Simulation summary

Formula, Symmetry, Functional, Result
B₁₆Mg₄ReRu₃, "Pm, monoclinic", r2SCAN+rVV10, mass per unit volume 5.61 g/cm^3; decomposition energy (negative if stable) 71 meV/atom; crystal binding energy relative to isolated atoms 5.88 eV per atom; DOS at E_F 0.19 per eV per atom
Ir2B3, P63/mmc, r²SCAN, 450 nm reflectance 52 %; 550 nm reflectance 54 %; 633 nm reflectance 54 %; 650 nm reflectance 54 %
Br₆HfPb, "C2/m, monoclinic", r2SCAN+rVV10, main component V_zz of the EFG tensor at Pb 14.8 ×10²¹ V/m²; asymmetry parameter of the electric field gradient at Pb 0.75; main component V_zz of the EFG tensor at Hf 2.34 ×10²¹ V/m²; asymmetry parameter of the electric field gradient at Hf 0.17; absolute value of the nuclear quadrupole coupling constant of hafnium 191 MHz; highest-frequency Hf NQR line 40.7 MHz
Au₃La₂Pd, "Pmm2, orthorhombic", r²SCAN, main component V_zz of the EFG tensor at Pd 11.1 ×10²¹ V/m²; asymmetry parameter of the electric field gradient at Pd 0.97; absolute value of the nuclear quadrupole coupling constant of palladium 177 MHz; highest-frequency Pd NQR line 47.1 MHz
ScAuAl2, Cmcm, r²SCAN, real permittivity ε′ at 633 nm 1.2; imaginary dielectric function ε_2(633 nm) 20
Gd₅O₁₂V₂, "C2, monoclinic", r2SCAN+U shifted to the HSE06 gap, long-wavelength refractive index 2.13; high-frequency dielectric constant ε_∞ 4.52; n(589 nm) 2.20; optical anisotropy Δn in the long-wavelength limit 0.144; refractive-index anisotropy at 589 nm 0.169; Abbe number V_d 18
Fe₂Ga₂Ge₃, "P4/nmm, tetragonal", r²SCAN, E_f 0.08 eV per atom
N₄Sc₅Zr, "C2/m, monoclinic", isotropic Eliashberg theory in r2SCAN, isotropic Eliashberg T_c 0.0 K